Q: What does DFT (PBEsol) give for AlGaIn2As4 (space group Cm) (at the lattice parameters of In2GaAlP4) (remark: doubtful)?
A: The ε∞ (isotropic average) is 11.69 and the orientationally averaged refractive index in the long-wavelength limit is 3.420.

Q: What does GW (G₀W₀@PBE) give for zinc-blende AlP (at 6 GPa)?
A: The computed band gap is 2.20 eV.
In the lab, AlP (zincblende, F-43m) at ambient pressure shows a band gap of 2.43 eV (300 K, indirect).

Task: estimate the DFT (r2SCAN) result for ZrMo (space group Pm-3m).
Answer: density 8.38 g/cm^3, cohesive energy 5.54 eV atom⁻¹ and density of states at the Fermi level 1.803 per eV per atom

Q: What does DFT (r2SCAN) give for rock-salt MgSe?
A: The cell volume per atom is 20.4 Å^3/atom.